Calculated properties

At the r²SCAN level, the (112) facet of Tb3Pd7P4 (space group C2/m) (PdP-terminated, with P beneath) shows a tensile surface stress averaged over directions of 1.5 N/m.
According to r²SCAN, the (10-12) facet of YCuSi (space group P6_3/mmc) (CuSi-terminated, with 2 Y beneath) has a tensile surface stress averaged over directions of 1.5 N/m.
At the r²SCAN level, the (101) facet of LiSi2B (space group P4_2/nmc) (Li-terminated, with 2 Si beneath) shows a tensile surface stress averaged over directions of -0.3 N/m.
At the r²SCAN level, the (11-20) surface of CsBrF6 (space group R-3) (ending in F over F and F) shows a tensile surface stress averaged over directions of 0.1 N/m.
According to r²SCAN, the (010) facet of Ba3Pt2O7 (space group Cc) (BaO-terminated, with BaPt beneath) has a tensile surface stress averaged over directions of 0.7 N/m.
At the r2SCAN+rVV10 level, the (11-1) facet of CuC2NH2Br (space group P-1) (Cu-terminated, with NH beneath) shows a tensile surface stress averaged over directions of -0.1 N/m.
According to r²SCAN, the (01-12) facet of Sc4IrCu2Al (space group R-3m) (Cu-terminated, with Sc beneath) has a tensile surface stress averaged over directions of 2.2 N/m.
At the r2SCAN+rVV10 level, the (001) facet of HgZnTe2 (space group P-4m2) (terminated by a half layer of Hg, with Te beneath) shows a tensile surface stress averaged over directions of 0.2 N/m.
At the r²SCAN level, the (001) surface of EuSn (space group Cmcm) (ending in half a plane of EuSn over EuSn) shows a tensile surface stress averaged over directions of 0.7 N/m.
At the r²SCAN level, the (10-10) facet of Dy5Tl3 (space group P6_3/mcm) (Tl-terminated, with Dy beneath) shows a tensile surface stress averaged over directions of 0.4 N/m.
According to r²SCAN, the (106) facet of Ti8PdZn3 (space group P4/mmm) (Ti8PdZn3-terminated, with Ti8PdZn3 beneath) has a tensile surface stress averaged over directions of 1.8 N/m.
According to r²SCAN, the (120) surface of orthorhombic CoSe2 (space group Pnnm) (ending in half a plane of Co over 2 Se) has a tensile surface stress averaged over directions of 1.5 N/m.
According to r²SCAN, the (100) facet of Ta3Zn2N (space group P4_132) (terminated by a half layer of TaN, with Zn beneath) has a tensile surface stress averaged over directions of 2.3 N/m.
At the r²SCAN level, the (100) surface of Zr3AuIn2 (space group P4/mmm) (ending in half a plane of AuIn2 over 3 Zr) shows a tensile surface stress averaged over directions of 0.8 N/m.
At the r²SCAN level, the (110) surface of BaSrMg2 (space group Fm-3m) (ending in BaSrMg2 over BaSrMg2) shows a tensile surface stress averaged over directions of 0.1 N/m.
At the r²SCAN level, the (010) facet of BaLaSi2 (space group Cmcm) (Ba-terminated, with 2 Si beneath) shows a tensile surface stress averaged over directions of 0.8 N/m.
At the r²SCAN level, the (130) facet of Zr4GaN2 (space group Cmcm) (Ga-terminated, with Zr beneath) shows a tensile surface stress averaged over directions of 2.6 N/m.